DFT results

compound; symmetry; theory; Hill-averaged Poisson ratio; longitudinal sound speed in the polycrystalline material [km s⁻¹]; speed of sound (shear waves, polycrystal) [km s⁻¹]; Debye temperature Θ_D from the average sound velocity [K]
AgCaSb; F-43m, #216; vdW-DF-cx; 0.296; 4.037; 2.172; 245.4
Y3MgC; Pm-3m, #221; r²SCAN; 0.270; 5.399; 3.032; 344.0
La4As; Pm-3m, #221; HSE; 0.333; 3.401; 1.704; 166.2
LiCsSO4; F-43m, #216; GGA-PBEsol; 0.294; 4.481; 2.422; 313.3
Ti3Cu; Pm-3n; GGA-PBEsol; 0.304; 6.073; 3.220; 434.9